{"compound": "CuNi₄Ti", "space_group": "F4̄3m", "method": "r2SCAN", "E_f [eV atom⁻¹]": -0.23}
{"compound": "AlCr₄Si", "space_group": "P4/mmm", "method": "r2SCAN", "unscreened intraband plasma energy [eV]": 2.20, "minimum unscreened plasma energy over polarizations [eV]": 1.67, "lowest plasmon energy [eV]": 20.11, "solar absorptance of an opaque sample [%]": 48, "luminous transmittance T_lum for a 10 nm thin film [%]": 17, "width of the hyperbolic region [eV]": 0.00}
{"compound": "MgPdZn3", "space_group": "P21/m", "method": "r2SCAN", "shear modulus μ [GPa]": 36.0, "modulus of elasticity [GPa]": 94.6, "Poisson ratio (ν)": 0.31, "ρ_calc [g/cm3]": 6.90, "bulk modulus of elasticity [GPa]": 85.0, "universal anisotropy factor A_U": 0.72}
{"compound": "Os₄Re₃Mo", "space_group": "P6̄m2", "method": "r2SCAN", "E_f [eV atom⁻¹]": -0.02}
{"compound": "YAg2Te3", "space_group": "C2/m", "method": "r2SCAN+rVV10", "E_f [eV atom⁻¹]": -0.67}
{"compound": "Ba₂Sb₂Se₅", "space_group": "P2₁/c", "method": "GW (G₀W₀@r2SCAN)", "calculated E_g^dir [eV]": 2.042}
{"compound": "AlGa₄CuTe₈", "space_group": "P4̄2m", "system": "-3% [001] uniaxial strain", "method": "rVV10", "calculated electronic band gap [eV]": 0.19}
{"compound": "La8CoPd2", "space_group": "C2/m", "method": "r2SCAN", "E_f [eV atom⁻¹]": -0.30}
{"compound": "LuBa₄SbO₈", "space_group": "Cmmm", "method": "r2SCAN", "E_f [eV atom⁻¹]": -2.92}
{"compound": "Al₇P₄Sb₃", "space_group": "R3", "method": "vdW-DF-C09", "remark": "doubtful: it includes the strain energy of another functional's geometry", "E_f [eV atom⁻¹]": -0.37}
{"compound": "SrY2MnN4", "space_group": "Cmcm", "method": "r2SCAN", "bulk elastic modulus [GPa]": 132}
{"compound": "Al₂CoTa", "space_group": "P4/mmm", "method": "r2SCAN", "unscreened intraband plasma energy [eV]": 4.17, "minimum unscreened plasma energy over polarizations [eV]": 2.95, "lowest plasmon energy [eV]": 19.89, "solar absorptance of an opaque sample [%]": 43, "luminous transmittance T_lum for a 10 nm thin film [%]": 25, "width of the hyperbolic region [eV]": 0.00}
{"compound": "Sr₃Te₂S", "space_group": "I4/mmm", "system": "H interstitial defect", "method": "DD-RSH-CAM", "(−/+) defect level above the top of the valence band [eV]": 1.81, "(−/+) defect level below the bottom of the conduction band [eV]": 1.22}
{"compound": "ordered MgTe₀.₇₅Se₀.₂₅", "space_group": "R3m", "method": "r2SCAN and r2SCAN+rVV10", "max. EO coefficient r_ij [pm/V]": 1.15, "(n³r)_max [pm/V]": 12.2, "maximum electro-optic figure of merit n³r/ε (ε along the field) [pm/V]": 1.69}
{"compound": "(010) Pt₂Sr₃O₆ surface", "space_group": "C2/c", "system": "terminated by half a plane of Pt, with PtO₄ beneath, from the bulk band edges", "method": "r2SCAN", "conduction band minimum below the vacuum level [eV]": 3.33}
{"compound": "In₂KSb₂", "space_group": "C2/m", "method": "r2SCAN+rVV10", "ρ_calc [g/cm3]": 5.04, "energy relative to competing phases [meV per atom]": 39, "cohesive energy E_c [eV atom⁻¹]": 2.70, "electronic DOS g(E_F) [per eV per atom]": 0.17}
{"compound": "CdCu₅Ba₆Li₅Ge₄Si₂S₂₄", "space_group": "P1", "method": "r2SCAN", "shear modulus μ [GPa]": 27, "modulus of elasticity [GPa]": 68}
{"compound": "CoZnF₆", "space_group": "R3̄", "method": "r2SCAN+U", "remark": "without LO-TO splitting", "maximum zone-center phonon frequency (no LO-TO splitting) [cm-1]": 615}
{"compound": "RuNi₂La₈", "space_group": "C2/m", "method": "r2SCAN", "intraband plasma frequency [eV]": 1.79, "root mean square (RMS) electron velocity on the Fermi surface [×10⁵ m/s]": 2.00, "product of resistivity and mean free path [×10⁻¹⁶ Ω m²]": 34.0, "minimum plasma frequency [eV]": 1.69, "ω_p,max [eV]": 1.98, "ρ_0λ along the best axis [×10⁻¹⁶ Ω m²]": 29.1}
{"compound": "GaAgTi", "space_group": "P6₃/mmc", "system": "(0001)-plane biaxial strain: +1%", "method": "r2SCAN", "electronic DOS in a window of about ±0.2 eV centered on the Fermi energy [states/eV per atom]": 0.861, "mean in-plane normal stress in the tension-positive convention [GPa]": 2.625}
{"compound": "Tc₂MoHf", "space_group": "Fm3̄m", "method": "r2SCAN", "ρ_calc [g/cm3]": 12.25, "energy relative to competing phases [meV per atom]": -15, "cohesive energy E_c [eV atom⁻¹]": 6.47, "electronic DOS g(E_F) [per eV per atom]": 0.35}
{"compound": "perovskite MgKH₃", "method": "r2SCAN", "E_above_hull [meV per atom]": 0.0, "cohesive energy E_c [eV atom⁻¹]": 2.27, "ρ_calc [g/cm3]": 1.73}
{"compound": "Sn5C4Ge", "space_group": "Cm", "method": "PBEsol", "lowest zone-centre optic mode frequency (negative when imaginary) [cm-1]": 47.57}
{"compound": "C₇H₈BrNO₂S", "space_group": "P2₁/c", "method": "r2SCAN+rVV10", "ΔE(VB1–VB2) [eV]": 0.00}